crystal, space group, functional, result, lab value
Ag2CrO4, "Fd-3m, #227", DFT (r2SCAN), energy above hull (E_hull) 0.0 meV/atom; E_coh 4.11 eV atom⁻¹; mass density 6.06 g cm⁻³, Ag2CrO4 (Pnma): density 5.6 g/cm³
W2C, P-31m, DFT (r2SCAN), Vzz(W) -15.5 ×10²¹ V/m²; η of the EFG at W 0.35, -